TlInSe2(110) covered by Au(111) by r2SCAN+rVV10 (remark: this method failed a lab check: work of separation) => interfacial work of separation 0.572 J/m2
La2O2(O2) [C2/m] by r²SCAN => magnetization M 0.00 μB/atom
AlBa3Ge3 [Imm2] by r²SCAN => G 24.0 GPa, elastic modulus (E) 59.2 GPa, transverse contraction ratio 0.23, ρ 5.01 g/cc, bulk modulus −V(∂P/∂V) 36.9 GPa, universal anisotropy index A^U 0.64
Bi4Pd3 [C2/m] by r²SCAN => ε1 at 633 nm -13, imaginary part of the dielectric function at 633 nm 24
Bi2SeTe2 [Cm] by SevenNet-0+D3(BJ) (machine-learned potential) => formation energy per atom -0.30 eV/atom [experiment: Bi2SeTe2 (R-3m): formation enthalpy = -112 kJ/mol]
SiGe(100)/ScGe interface by r2SCAN with HSE06 band edges => Ec − EF at the interface 0.515 eV, EF − Ev at the interface 0.519 eV
Nb2RuTi [F-43m], 9 GPa by PET-OMat-S (machine-learned potential) => lowest optical phonon frequency at Γ (imaginary shown as negative) 195.3 cm^-1
Pd2Sc [C2/m] by r²SCAN => Sc 3d partial density of states at the Fermi level per eV per Sc atom 0.61, Pd 4d partial density of states at the Fermi level per eV per Pd atom 0.11
Sr2MgPtO6 [Fm-3m] by r²SCAN => ε1 at 633 nm 1.2, imaginary part of the dielectric function at 633 nm 2.4
C8H8CuN6O4 [P21/c] by HSE => calculated electronic band gap of a single layer 2.49 eV
NiNb3S6 [P6322] by r²SCAN => G 63.0 GPa, elastic modulus (E) 153 GPa, transverse contraction ratio 0.21, ρ 5.04 g/cc, bulk modulus −V(∂P/∂V) 84.8 GPa, universal anisotropy index A^U 0.33 [experiment: density = 5.15 g/cm³ (X-ray)]
C20H16N2O [P-1] by r2SCAN+rVV10 => principal EFG component Vzz at the O site 17.1 ×10²¹ V/m², EFG asymmetry parameter η at the O site 0.75, unsigned quadrupole coupling constant (QCC) of O 10.6 MHz, O NQR frequency ν_NQR (highest line) 2.93 MHz